Calculated properties

Formula; Space group; Theory; Remark; Net magnetic moment [μB/formula unit]
quadruple perovskite ThMn4Cu3O12; -; PBE+U; -; 11.07
NbCr3Cu2S8; C2; r2SCAN; -; 0.00
Li3NaSiO4; P42; r2SCAN; -; 0.00
Ba2SrIrO6; Fm-3m; PBEsol; not the ground state; 2.65
Tl3TaS2; P-6m2; r2SCAN+rVV10; -; 0.00
LaCu3AlReTc2O12; P-1; r2SCAN+U; -; 0.00
TiVO4; Cm; r2SCAN+U; -; 1.00
RbNa2; Imma; r2SCAN; -; 0.00
FeZnC2O6; R-3; PBEsol+U; other calculations of this phase find no net moment; 4.0
LaVAl2; P-1; r2SCAN; -; 0.00
Sn5Sr3Li2; P4/mbm; r2SCAN; -; 0.00
Tl3CrSn2Te6; C2/m; r2SCAN+rVV10; -; 0.00
InRbCsSb2; Cmcm; r2SCAN+rVV10; -; 0.00
Zn5CuO6; Cm; r2SCAN; another spin order may be lower; 1.00
Ni3Zn; I4/mmm; PBEsol+SOC; -; 0.99
CrO(OH); Cmc21; r2SCAN+rVV10; -; 0.00